When As3BN4 (P-43m) is calculated with SevenNet-0 (machine-learned potential), the cell volume (Z = 1) is 80.98 Å³.
We ran HISS on Al1 Nd1 Si2 (P$\bar{3}$m1) and found that its unit cell volume (8 atoms) is 163.5 Å³.
When nickel beryllide (Pm$\bar{3}$m) is calculated with PBEsol, the volume of the unit cell is 17.25 Å³, the number of atoms in the cell is 2 and the volume per atom is 8.624 Å³.
When As1 Br6 Cd1 Tl1 (P312) is calculated with PBEsol, the unit-cell volume (9 atoms) is 298.2 Å³.
We ran PBEsol on Co3 Fe3 Si3 Ta2 Ti1 (Imm2) and found that its cell volume (24 atoms) is 286.4 Å³.
We ran r2SCAN on Ba1 Hg2 O3 (Immm) and found that its unit cell volume is 202.7 Å³ and its number of formula units Z is 2.
When O4 Sc1 Tl5 (C2/c) is calculated with r2SCAN+rVV10, the cell volume V is 804.4 Å³ and the number of atoms in the cell is 40.
When W2Co3Cu3 (R32) is calculated with SevenNet-0 (machine-learned potential), the unit cell volume (hexagonal axes) is 300.9 Å³, the number of formula units Z is 3 and the volume per atom is 12.54 Å³.
When Ag3 Hg2 Mg2 Na2 S14 Tl5 (P2$_1$) is calculated with r2SCAN, the cell volume V (Z = 2) is 1450 Å³.
When La2 Mn3 O9 Sr1 (P$\bar{3}$m1) is calculated with r2SCAN+U, the unit cell volume (Z = 1) is 174.6 Å³.
We ran r2SCAN on Ce1 Ru2 Si2 (I4/mmm) and found that its volume of the conventional unit cell is 171.6 Å³ and its number of atoms in the cell is 10.
We ran r2SCAN on Ge1 O6 Y2 Zn1 (R$\bar{3}$) and found that its cell volume V (hexagonal axes) is 334.1 Å³ and its number of atoms in the cell is 30.